{"compound": "tetragonal tungsten(VI) oxytetrafluoride", "space_group": "I4/m", "method": "r2SCAN+U+rVV10", "ΔEf [eV per atom]": -2.64, "experiment": "WOF4 (C2/m): formation enthalpy = -333.3 kcal/mol (298 K)"}
{"compound": "BNO4", "space_group": "Pbcm", "method": "DFT-HSE06", "computed band gap Eg [eV]": 5.25}
{"compound": "collinsite (Ca₂Mg(PO₄)₂·2H₂O)", "system": "valence-band holes", "method": "HSE06 with spin–orbit coupling", "Seebeck coefficient at 600 K and a carrier concentration of 1e+18 cm⁻³ [μV/K]": 748, "Seebeck coefficient at 600 K and a carrier concentration of 1e+19 cm⁻³ [μV/K]": 550, "Seebeck coefficient at 600 K and a carrier concentration of 1e+20 cm⁻³ [μV/K]": 353, "Seebeck coefficient at 600 K and a carrier concentration of 1e+21 cm⁻³ [μV/K]": 167}
{"compound": "MnVO₃-II", "method": "Boltzmann equation in r2SCAN", "remark": "without scattering by electrons or spins", "κL,max/κL,min at room temperature (r2SCAN, BTE)": 1.24, "300 K lattice thermal conductivity (LTC) in the lowest-κ direction from r2SCAN Boltzmann transport calculations [W/mK]": 3.78, "Tr(κL)/3 at room temperature from DFT (r2SCAN) and the Boltzmann transport equation [W/mK]": 4.27, "direction-averaged κL (r2SCAN, 300 K, 20 nm grains) [W/mK]": 2.8}
{"compound": "BiSbAlS4Br", "space_group": "Cm", "method": "r2SCAN+D3(BJ)", "lowest optical phonon frequency at Γ (imaginary shown as negative) [cm^-1]": 50.92}
{"compound": "rhombohedral NiSn(BO₃)₂", "space_group": "R3̄", "method": "r2SCAN+U", "Λ50 (r2SCAN+U phonon BTE, 300 K) [nm]": 66.7, "relative weight of four-phonon processes in the scattering of heat-conducting phonons at room temperature (r2SCAN+U Boltzmann transport) [%]": 3.3, "r2SCAN+U lattice thermal conductivity at room temperature for a grain size of 50 nm, normalized to the bulk value [%]": 43.9}
{"compound": "trigonal Mg₂Al₂Se₅", "space_group": "P3̄m1", "method": "r2SCAN+D3(BJ)", "lowest optical phonon frequency at Γ (imaginary shown as negative) [cm^-1]": 37.81}
{"compound": "monoclinic IrPdSb₆", "space_group": "C2/m", "method": "r2SCAN+rVV10", "mean atomic volume [A^3/atom]": 25.8}
{"compound": "Cu2HgGeSeS3", "space_group": "Cm", "method": "DFT-r2SCAN", "ΔEf [eV per atom]": -0.35}
{"compound": "orthorhombic TiNb₅NiPt", "space_group": "Pmm2", "system": "+0.75% equibiaxial strain in (100)", "method": "DFT-r2SCAN", "a [Å]": 5.072, "b-axis length [Å]": 5.152, "length of lattice vector c [Å]": 5.125, "crystal density [g/cm^3]": 9.499, "average nearest-neighbor distance [Å]": 2.609, "d_min(Pt–first shell) [Å]": 2.822}
{"compound": "Mg6MnGa2", "space_group": "P-62m", "system": "(10-10) surface, 13.9 Å film", "method": "DFT (LDA)", "remark": "not the ground state", "DOS within ~0.2 eV of EF [states/eV per atom]": 0.682, "max. atomic spin moment ms [μB]": 3.417}
{"compound": "Li4NH", "space_group": "I41/a", "system": "electrons", "method": "r2SCAN with spin–orbit coupling", "Seebeck coefficient at 900 K and a carrier concentration of 1e+18 cm⁻³ [μV/K]": -615, "Seebeck coefficient at 900 K and a carrier concentration of 1e+19 cm⁻³ [μV/K]": -420, "Seebeck coefficient at 900 K and a carrier concentration of 1e+20 cm⁻³ [μV/K]": -249, "Seebeck coefficient at 900 K and a carrier concentration of 1e+21 cm⁻³ [μV/K]": -157}
{"compound": "tetragonal MgTi₂NiIr₂Al₂", "space_group": "P4̄m2", "method": "DFT-r2SCAN", "mean Bader atomic volume of magnesium [Å³]": 5.1, "mean Bader atomic volume of titanium [Å³]": 9.8, "mean Bader atomic volume of nickel [Å³]": 14.2, "mean Bader atomic volume of iridium [Å³]": 30.7, "mean Bader atomic volume of aluminum [Å³]": 7.1}
{"compound": "3R-tungsten(IV) sulfide", "space_group": "R3m", "system": "S-on-W antisite", "method": "DD-RSH-CAM", "ε(0/−) − Ev [eV]": 0.82, "Ec − ε(0/−) [eV]": 0.81, "ε(−/2−) − Ev [eV]": 1.43, "Ec − ε(−/2−) [eV]": 0.21}
{"compound": "rhombohedral Zn₂GaSbO₆", "space_group": "R3", "method": "DFT-HSE06", "net magnetic moment μ [μB per atom]": 0.00}
{"compound": "monoclinic Y₂ZrGeSe₆", "space_group": "P2₁/c", "system": "treated as non-magnetic", "method": "r2SCAN+rVV10", "mean atomic volume [A^3/atom]": 23.1}
{"compound": "filled skutterudite ThFe₄P₁₂", "method": "DFT-r2SCAN", "shear modulus G [GPa]": 151, "Young's modulus [GPa]": 350, "Poisson's ratio": 0.16, "crystal density [g/cm^3]": 5.83, "bulk modulus of elasticity [GPa]": 171, "AU": 0.01}
{"compound": "CuAlSeS", "space_group": "I212121", "method": "DFT-HSE06", "computed band gap Eg [eV]": 2.63}
{"compound": "rhombohedral PtGaSi", "space_group": "R3̄m", "method": "DFT-r2SCAN", "crystal density [g/cm^3]": 9.75, "ΔE vs. competing phases [meV atom⁻¹]": 26, "cohesive energy per atom [eV per atom]": 4.94, "N(EF) [per eV per atom]": 0.30}
{"compound": "B8 magnesium telluride", "system": "Na-for-Mg substitution", "method": "a hydrogen-like model (on r2SCAN+rVV10's band mass)", "remark": "a hydrogen-like estimate", "acceptor charge transition level referenced to the VBM [eV]": 0.02, "energy separation between the deepest defect level and the nearest band edge [eV]": 0.02}
{"compound": "rhombohedral ordered BaTe₀.₅S₀.₅", "space_group": "R3m", "method": "r2SCAN+rVV10", "number of electrons in occupied 5p states per Ba atom": 6.0, "occupied Ba 5p band centre relative to the VBM [eV]": -12.55, "number of electrons in occupied 5s states per Te atom": 1.9, "occupied Te 5s band centre relative to the VBM [eV]": -9.14, "number of electrons in occupied 5p states per Te atom": 5.4, "occupied Te 5p band centre relative to the VBM [eV]": -0.81}
{"compound": "MgNiAl2", "space_group": "Cmcm", "method": "DFT-r2SCAN", "remark": "without LO-TO splitting", "highest Γ-point phonon frequency [cm^-1]": 348}
{"compound": "orthorhombic ordered WSe₀.₅Te₁.₅", "space_group": "Pmc2₁", "system": "isolated sheet, number of layers: 3", "method": "rVV10", "remark": "doubtful", "surface ionization potential (IP) [eV]": 4.33}
{"compound": "tetragonal ZnBe₃O₄", "space_group": "I4̄2m", "system": "valence-band holes", "method": "r2SCAN with spin–orbit coupling", "maximum power factor divided by relaxation time at room temperature [×10¹⁰ W/(m K² s)]": 23, "maximum power factor divided by relaxation time at 600 K [×10¹⁰ W/(m K² s)]": 57, "maximum power factor divided by relaxation time at 900 K [×10¹⁰ W/(m K² s)]": 72}